First-principles data

formula; space group; case; functional; result
ZnH2Se2O8; P21/c, No. 14; -; r2SCAN; "b-axis electron effective mass 0.51 mₑ; electron effective mass along a direction 12° from [100] 0.53 mₑ; electron effective mass along a direction 12° from the reciprocal axis c* 0.62 mₑ"
Pb4Te3S; R-3m, No. 166; temperature: 300; Boltzmann equation in r2SCAN+rVV10; average phonon broadening relative to mode frequency at 300 K from the BTE with the r2SCAN functional 8.54 %